PBEsol gives Cd3 Mn1 S3 Se1 [Amm2] a net moment of 0.62 μB/atom.

PET-MAD-S 1.6 (machine-learned potential) predicts that SnHgS2 [R3m] has a bulk modulus of 34 GPa.

HSE06 with spin–orbit coupling gives p-type transport in Hg1 O3 Te1 [P-1] a Seebeck coefficient at 600 K (doping 1e+18 per cm³) of 701 μV/K, a Seebeck coefficient at 600 K (doping 1e+19 per cm³) of 503 μV/K, a Seebeck coefficient at 600 K (doping 1e+20 per cm³) of 307 μV/K and a Seebeck coefficient at 600 K (doping 1e+21 per cm³) of 131 μV/K.

r2SCAN predicts that Ga1 Pd2 Zr1 [P63/mmc] has a bulk modulus of 160 GPa.

HSEsol+SOC predicts that MnP-type IrSi [Pnma] has a density of states within about 0.4 eV of the Fermi level of 0.229 states/eV per atom.

r2SCAN+rVV10 gives Cs2 Pd1 Se2 [Immm] a gap slope with pressure of -3.4 meV/GPa, a theoretical gap slope with log volume of 0.10 eV, a theoretical least direct gap slope with log volume of -1.03 eV and a hydrostatic bulk modulus of 30.4 GPa.

r2SCAN+rVV10 predicts that Y2SeS2 [Immm] has a volume of 27.3 Å³/atom.

r2SCAN+rVV10 gives Ba2HgAsP [Cmc21] an electron density of states mass of 0.18 m_e, an effective density of conduction states at 300 K of 2e+18 per cm³, a distance to the next conduction band of 0.76 eV, a hole mass of 0.42 m_e, a hole density of states mass of 0.51 m_e and an effective density of valence states at 300 K of 9e+18 per cm³.

PBEsol gives MgZn2Ge3As6 [C2] a volume of 23.1 Å³/atom.

r2SCAN predicts that β-RbNdMo2O8 has a distance to the next valence band of 0.00 eV.

MACE-MPA-0 (machine-learned potential) predicts that Al1 Ga1 In2 Se4 [C2] has an elastic Debye temperature of 144.6 K.

r2SCAN with the coupling to phonons predicts that B2 C1 Pm1 Pt2 [I4/mmm] has a Sommerfeld coefficient γ in r2SCAN of 10.04 mJ/(mol K²).